DFT results

Within r2SCAN+rVV10, Na₃NpO₄(OH)₂·6H₂O (No. 15) is found to have a stiffness matrix element C44 of 15.7 GPa, a stiffness matrix element C55 of 19.1 GPa, a stiffness matrix element C66 of 13.4 GPa, a stiffness matrix element C15 of -2.8 GPa, a stiffness matrix element C25 of 1.2 GPa and a stiffness matrix element C35 of -8.1 GPa.
Hf₃NiIr₂Al₃ (No. 189) was studied in r²SCAN, where its stiffness matrix element C11 equals 281 GPa, its stiffness matrix element C12 equals 115 GPa, its stiffness matrix element C13 equals 150 GPa, its stiffness matrix element C33 equals 204 GPa and its stiffness matrix element C44 equals 121 GPa.
Within r²SCAN, SrCu₂In₅ (No. 71) is found to have a stiffness matrix element C44 of 31.0 GPa, a stiffness matrix element C55 of 25.0 GPa and a stiffness matrix element C66 of 35.7 GPa.
Within r²SCAN, RbY(SeO3)2 (Pnma) is found to have a stiffness matrix element C44 of 27.0 GPa, a stiffness matrix element C55 of 18.5 GPa and a stiffness matrix element C66 of 18.5 GPa.